Simulation summary

Task: estimate the r²SCAN result for monoclinic Zr2Mn2YLi3N6 in Pc, monoclinic.
Answer: unit-cell volume 312.8 Å³, number of atoms in the cell 28 and volume per atom 11.17 Å³

Task: estimate the r²SCAN result for Ca4PtAu2Cd in P4/mmm.
Answer: unit-cell volume (Z = 1) 188.6 Å³ and volume per atom 23.57 Å³

Q: What does SevenNet-0 (machine-learned potential) give for tetragonal ScAgCs2Cl6 in P4/mmm, tetragonal?
A: The unit-cell volume is 309.6 Å³, the number of formula units Z is 1 and the volume per atom is 30.96 Å³.

Q: What does r²SCAN give for Sr4Au2Zn in R-3m?
A: The unit-cell volume (hexagonal axes) is 706.9 Å³ and the number of formula units Z is 3.

Task: estimate the MACE-MPA-0 (machine-learned potential) result for Li4WO4 in I4/mmm.
Answer: unit-cell volume 204.3 Å³ and number of atoms in the cell 18

Q: What does GGA-PBE give for Sn2SeTe in R-3m?
A: The unit-cell volume (hexagonal axes) is 360.7 Å³, the number of atoms in the cell is 12 and the volume per atom is 30.06 Å³.

Q: What does r²SCAN give for tetragonal Pd3FeTi4 in P4/mmm, tetragonal?
A: The unit-cell volume is 119.7 Å³, the number of formula units Z is 1 and the volume per atom is 14.96 Å³.

Task: estimate the r²SCAN result for orthorhombic lutetium oxide fluoride (LuOF) in Imma, orthorhombic.
Answer: unit-cell volume (12 atoms) 197.5 Å³

Task: estimate the r²SCAN result for IrPd2Sb2Te in Pnma.
Answer: unit-cell volume (Z = 4) 497.0 Å³

Task: estimate the PBE+U result for orthorhombic CoK2C2O6 in Fdd2, orthorhombic.
Answer: unit-cell volume (Z = 8) 1373 Å³ and volume per atom 15.60 Å³

Q: What does r²SCAN give for monoclinic Co2CrMgP2 in P21/m, monoclinic?
A: The unit-cell volume is 146.0 Å³, the number of formula units Z is 2 and the volume per atom is 12.17 Å³.

Task: estimate the SevenNet-0 (machine-learned potential) result for tetragonal Rb3CsCl2Br2 in I4/mmm, tetragonal.
Answer: unit-cell volume 672.8 Å³ and number of formula units Z 2

Q: What does GGA-PBEsol give for RuRhCo2 in P3m1?
A: The unit-cell volume is 48.16 Å³, the number of formula units Z is 1 and the volume per atom is 12.04 Å³.

Q: What does r2SCAN+rVV10 give for orthorhombic PrK2Cl5 in Pnma, orthorhombic?
A: The unit-cell volume (32 atoms) is 867.5 Å³.

Q: What does GGA-PBEsol give for tetragonal RuSrBaO4 in I4mm, tetragonal?
A: The unit-cell volume is 198.3 Å³ and the number of formula units Z is 2.

Q: What does SCAN give for hexagonal Ni2ScSi in P63/mmc, hexagonal?
A: The unit-cell volume (8 atoms) is 107.7 Å³.